Formula & Space group & Functional & Mean atomic volume [Å³ per atom] \\
\hline
NaCdBr3 & R-3 & r2SCAN+rVV10 & 28 \\
ordered GeTe0.5S0.5 & Cm & rev-vdW-DF2 & 24 \\
InRb3P2 & R-3m & r2SCAN+rVV10 & 39 \\
PbZrBa2O6 & P4/mmm & PBEsol & 15 \\